DFT results

With r2SCAN+rVV10, we obtain for KDyMgCl6 in P-31c, No. 163 an electron density of states mass of 5.7 m_e, an effective density of conduction states at 300 K of 3.4e+20 per cm³, a distance to the next conduction band of 0.00 eV, a hole mass of 7.3 m_e, a hole density of states mass of 13 m_e and an effective density of valence states at 300 K of 1.2e+21 per cm³.

Calculations on C15H13NO5S in P-1 with r2SCAN+rVV10 shifted to the HSE06 gap yield a calculated onset above band gap of 0.14 eV, an onset of direct absorption at 10 per μm of 2.92 eV, a direct absorption at 589 nm of 0.00 per μm and an efficiency of an ideal solar cell 0.5 μm thick by direct absorption of 10.7 %.

With r2SCAN, we obtain for V2Ga3Al4 in C2/m, No. 12 a reflectance (450 nm) of 56 %, a reflectance (550 nm) of 57 %, a reflectance (633 nm) of 57 % and a reflectance (650 nm) of 57 %.

With LAK, we obtain for Sc2Se3 in Immm, No. 71 (-0.5% [010] uniaxial strain) an energy relative to the unstrained cell of 0.350 meV/atom and a uniaxial stress, positive in tension of -0.700 GPa.

With vdW-DF3-opt1, we obtain for RuIr7 in Fm-3m a volume of 14.1 Å³ per atom.

Calculations on CmVO4 in P21/c, No. 14 with r2SCAN yield a volume of 13.2 Å³ per atom.

Calculations on Na2LiAg3C6 in R32, No. 155 with r2SCAN (remark: without LO-TO splitting) yield a top optical phonon of 2011 cm⁻¹.

Calculations on the (0001) surface of Y7Rh3 in P63mc (ending in 3 Y over 3 Y and 3 Rh) with r2SCAN yield a work function of 2.73 eV.

With r2SCAN+rVV10, we obtain for BaCaCdBr6 in P-31c, No. 163 a hole mass (in the ab plane) of 12 m_e and a hole mass (along c) of 4.4 m_e.

Calculations on PbGaIBr4 in C2/m, No. 12 with r2SCAN+rVV10 yield a calculated least direct gap of 3.00 eV and a calculated band gap with spin-orbit coupling of 2.54 eV.

Calculations on Cm2Ti2O5S2 in I4/mmm, No. 139 with r2SCAN yield an energy above hull of 0.0 meV/atom, a cohesive energy of 6.47 eV/atom, a density of 7.19 g/cm³, a net moment of 0.00 μB per formula unit and a formation energy with spin-orbit coupling of -3.092 eV/atom.

With r2SCAN, we obtain for Sr3Ag2 in R-3, No. 148 a plasma energy (a) of 2.3 eV and a plasma energy (c) of 2.8 eV.

With r2SCAN, we obtain for Ba2Ag2In in C2/m, No. 12 a mean Bader charge (Ba) of 1.14 e, a mean Bader charge (Ag) of -0.94 e and a mean Bader charge (In) of -0.40 e.

With HSE06, we obtain for NaLiTa2O6 in R3, No. 146 (R3 atomic arrangement with 23% mixed pairs) a calculated band gap of 3.76 eV.

Calculations on perovskite TlCrO3 with r2SCAN+U yield a bulk modulus of 196 GPa.

With HSE06, we obtain for AgCu2GaTe4 in I-42m, No. 121 (+1% equibiaxial strain in (001)) a density of states within about 0.2 eV of the Fermi level of 0.510 states/eV per atom.

With r2SCAN+rVV10, we obtain for a (111)-oriented Ba2ZnTeO6 surface in Fm-3m, No. 225 (against: water) (remark: about 1.4 eV more on a face of like energy) a surface semilocal ionisation energy of 5.07 eV and a surface semilocal electron affinity of 3.44 eV.

Calculations on hexagonal MoSe2(0001)/cubic SnF3(110) with r2SCAN+rVV10 yield a work of separation of 0.20 J/m², a shortest distance across of 3.10 Å and an interface dipole of -0.09 eV.

Calculations on Pb2MgO2Cl2 in C2/m, No. 12 with r2SCAN+rVV10 yield an energy of formation of -1.84 eV per atom.

Calculations on ordered Ge0.25Si0.75O2 in P3221, No. 154 (temperature: 300 K) with r2SCAN yield a cubic forces at classical thermal displacements percent of harmonic of 13, a four phonon percent of heat carrying phonons scattering of 29 and a tunnelling percent of conductivity of 14.

Calculations on Gd4O4(BO3)Cl in P21/c, No. 14 with r2SCAN shifted to the HSE06 gap yield a refractive index at long wavelengths of 1.89, an electronic permittivity of 3.56, a refractive index at 589 nm of 1.91, a birefringence at long wavelengths of 0.040, a birefringence at 589 nm of 0.042 and a Abbe number of 53.

Calculations on K2Si4O9 in P63/m, No. 176 with r2SCAN shifted to the HSE06 gap yield a refractive index at long wavelengths of 1.60, an electronic permittivity of 2.56, a refractive index at 589 nm of 1.61, a birefringence at long wavelengths of 0.017, a birefringence at 589 nm of 0.018 and a Abbe number of 86. As measured, K2Si4O9 (amorphous) has a refractive index of 1.495 (at 589 nm).

Calculations on Sr2FeZnO6 in Fm-3m (at 3 GPa) with r2SCAN yield a volume of 11.4 Å³ per atom.

Calculations on the (10-14) surface of MgHgS2 in R3m (ending in half a plane of MgHg over S, from the bulk band edges) with r2SCAN yield a surface electron affinity of 5.37 eV.

Calculations on N on Se's site in Hf2N2Se in P63/mmc with DD-RSH-CAM yield a transition level above valence band (0/-1) of 0.01 eV and a transition level below conduction band (0/-1) of 1.54 eV.

Calculations on CuGePS in R3m, No. 160 with r2SCAN yield a shear modulus of 47 GPa and a Young's modulus of 119 GPa.

Calculations on HfNiIr in P63/mmc, No. 194 with r2SCAN yield a nearest neighbours (Hf–Ni) of 2.50 Å and a nearest neighbours (Ir–Ir) of 2.72 Å.

Calculations on TaNb2Si2 in P4/mbm, No. 127 with r2SCAN yield a volume of 15.8 Å³ per atom.

Calculations on Ba2AlBiAs in P21/m, No. 11 with r2SCAN+rVV10 yield a mean Bader charge (Ba) of 1.27 e, a mean Bader charge (Al) of 0.96 e, a mean Bader charge (Bi) of -1.57 e and a mean Bader charge (As) of -1.94 e.

Calculations on Mg on Al's site in InAlN2 in I-42d with r2SCAN with HSE06 band edges yield a transition level above valence band (0/-1) of 0.67 eV and a transition level below conduction band (0/-1) of 1.86 eV.

Calculations on MgZr2Ta in Cmmm, No. 65 with r2SCAN yield a density of states within about 0.2 eV of the Fermi level of 0.874 states/eV per atom, a mean Fermi velocity of 2.967 10⁵ m/s, a Drude plasma energy (mean over directions) of 4.014 eV and a resistivity times mean free path, ρλ (mean over directions) of 14.09 10⁻¹⁶ Ω m².

With r2SCAN, we obtain for BaMg4Zn in Pmma, No. 51 an interband ε2 (3 eV) of 7.0 and an interband ε2 (5 eV) of 1.7.